trigonal LaAlTeO<sub>6</sub> [P-31c, no. 163]; r2SCAN shifted to the HSE06 gap; refractive index for 589 nm light polarised normal to the c axis: 1.86; n<sub>c</sub>(589 nm): 1.85
tetragonal Cs<sub>2</sub>PtBr<sub>4</sub>Cl<sub>2</sub> [I4/mmm, no. 139]; r2SCAN+rVV10; electron DOS mass m<sub>de</sub>: 1.0 m_e; conduction band effective density of states N<sub>c</sub> at 300 K: 2.7e+19 per cm³; energy distance from the lowest conduction band to the next: 0.88 eV; hole effective mass: 1.3 m_e; hole DOS mass m<sub>dh</sub>: 2.7 m_e; VB effective density of states at 300 K: 1.1e+20 per cm³
monoclinic HfZrSi<sub>2</sub> [P2<sub>1</sub>/m, no. 11]; r2SCAN; Re ε<sub>r</sub> at 633 nm wavelength: 0.75; ε<sub>2</sub> at 633 nm: 20
orthorhombic HfCoZn [Cmcm, no. 63]; SevenNet-l3i5 (machine-learned potential); frequency of the lowest Γ-point optical mode (negative values denote imaginary frequencies): 89.16 cm⁻¹
NaHg2UCl6 [Fm-3m]; r2SCAN+U; magnetization: 0.037 T
monoclinic K<sub>3</sub>LiNp<sub>2</sub>Se<sub>6</sub> [C2/m, no. 12]; r2SCAN+rVV10; calculated minimum direct band gap: 1.19 eV; calculated band gap with SOC: 1.03 eV
Ni<sub>2</sub>Si/Si(111) stack, with segregated Zn; r2SCAN; energy per unit interface area: 0.51 J/m^2
orthorhombic Pd<sub>5</sub>Bi<sub>3</sub> [Cmcm, no. 63]; r2SCAN; 4d-projected local density of states at the Fermi level per eV per palladium atom: 0.33; 6s-projected local density of states at the Fermi level per eV per bismuth atom: 0.090; 6p-projected local density of states at the Fermi level per eV per bismuth atom: 0.58